Calculated properties

Compound, Symmetry, Functional, Result
SiO2, I-42d, DFT (LDA), unit cell volume (Z = 4) 176.9 Å³; volume per atom 14.74 Å³
orthorhombic AlGa3P3As, Amm2, PET-OMAD-S (machine-learned potential), unit cell volume 333.0 Å³; number of atoms in the cell 16
W2ReO9, Cmmm, PET-OMat-S (machine-learned potential), unit cell volume (24 atoms) 371.2 Å³
monoclinic Pt2PdZrSc2, C2/c, DFT (r2SCAN), unit cell volume (Z = 4) 449.9 Å³
monoclinic Ag4SbSe4, C2/m, r2SCAN+rVV10, unit cell volume 400.3 Å³; number of atoms in the cell 18; volume per atom 22.24 Å³
rhombohedral Al2In3As3Sb2, R3m, DFT (r2SCAN), "unit cell volume (hexagonal axes, 30 atoms) 864.0 Å³; volume per atom 28.80 Å³"
tetragonal Rh3Ru, P4/mmm, DFT (PBEsol), unit cell volume 53.83 Å³; number of atoms in the cell 4
monoclinic Ni5Co2Fe5, C2/m, DFT (PBEsol), unit cell volume (Z = 2) 258.1 Å³; volume per atom 10.76 Å³
hexagonal ZnCaSi, P63/mmc, DFT (LDA), unit cell volume (6 atoms) 117.5 Å³; volume per atom 19.58 Å³
orthorhombic Na4Cr2O8·3H2O, Fdd2, DFT (r2SCAN), unit cell volume 2018 Å³; number of atoms in the cell 184; volume per atom 10.97 Å³
triclinic Bi2Sn2Zn2PAs, P1, PET-MAD-S 1.6 (machine-learned potential), unit cell volume 230.0 Å³; number of formula units Z 1
monoclinic MoSSe, Pm, PBE+D3(BJ), unit cell volume 221.6 Å³; number of atoms in the cell 12
orthorhombic lutetium trifluoride, -, DFT (r2SCAN), unit cell volume 185.4 Å³; number of formula units Z 4
CaLa2Co2, P2/m, DFT (PBEsol), unit cell volume 124.2 Å³; number of formula units Z 1
rhombohedral Pb4S3Se, R-3m, PET-MAD-S 1.6 (machine-learned potential), unit cell volume (hexagonal axes) 658.9 Å³; number of formula units Z 3
monoclinic V5Te8, C2/m, DFT (r2SCAN), unit cell volume (Z = 2) 659.4 Å³
hexagonal MgAgBO3, P63/mmc, DFT (LDA), unit cell volume 121.1 Å³; number of atoms in the cell 12
hexagonal rubidium magnesium hydride (RbMgH3), P63/mmc, DFT (r2SCAN), unit cell volume 166.1 Å³; number of formula units Z 2; volume per atom 16.61 Å³
TiS, I41md, GFN1-xTB (tight binding), unit cell volume 125.4 Å³; number of atoms in the cell 8
Hf2ZrCo4Si4, Immm, MACE-MPA-0 (machine-learned potential), unit cell volume (22 atoms) 310.4 Å³
Rb2CuVS4, Fddd, LAK, unit cell volume 1732 Å³; number of formula units Z 8; volume per atom 27.07 Å³
Ti3Ni3Sb4, I-43d, DFT (r2SCAN), unit cell volume (40 atoms) 698.0 Å³
orthorhombic silver antimony telluride (AgSbTe2), Amm2, PET-MAD-S 1.6 (machine-learned potential), unit cell volume (Z = 2) 222.8 Å³; volume per atom 27.85 Å³
tetragonal VNb2Si2, P4/mbm, DFT (PBEsol), unit cell volume (Z = 2) 147.5 Å³
monoclinic Zn2NiSi2, C2/m, DFT (r2SCAN), unit cell volume (20 atoms) 279.2 Å³
orthorhombic B3As2Sb, Imm2, MACE-MPA-0 (machine-learned potential), unit cell volume (Z = 2) 182.8 Å³; volume per atom 15.24 Å³
hexagonal TaHgS2, P63/mmc, r2SCAN+rVV10, unit cell volume 171.6 Å³; number of formula units Z 2; volume per atom 21.45 Å³
rhombohedral AuAg3Se2, R-3c, DFT (r2SCAN), unit cell volume (hexagonal axes) 788.4 Å³; number of atoms in the cell 36; volume per atom 21.90 Å³
hexagonal PtZr, P63/mmc, DFT (PBE), unit cell volume (4 atoms) 83.64 Å³; volume per atom 20.91 Å³
hexagonal Ba3K, P63/mmc, DFT (LDA), unit cell volume 451.3 Å³; number of atoms in the cell 8
tetragonal Nb2Zr2SrBa3O12, I4mm, DFT (PBEsol), unit cell volume (40 atoms) 557.2 Å³; volume per atom 13.93 Å³
trigonal Ga2PAs, P3m1, PET-OMat-S+D3(BJ) (machine-learned potential), unit cell volume (12 atoms) 258.4 Å³